Calculated properties

crystal & space group & functional & result \\
\hline
LiCa2Zn2P3 & P6_3/mmc, #194 & DFT (r2SCAN) & conventional cell volume 305.0 Å³; number of formula units Z 2 \\
Rb2TiTe2Se & C2/c, #15 & r²SCAN+rVV10 & unit-cell volume (Z = 4) 882.7 Å³; volume per atom 36.78 Å³ \\
CClF3 & Cmc2_1, #36 & r²SCAN+rVV10 & cell volume (Z = 4) 304.2 Å³ \\
Hf4CdIn2 & Cmmm, #65 & DFT (r2SCAN) & volume of the conventional unit cell (14 atoms) 298.2 Å³; volume per atom 21.30 Å³ \\